DFT results

Compound & Space group & Theory & Mean Bader charge on titanium atoms [e] & Mean Bader charge on niobium atoms [e] & Mean Bader charge on germanium atoms [e] \\
\hline
Ti2NbGe & P4/mmm & r²SCAN & 0.96 & -0.51 & -1.40 \\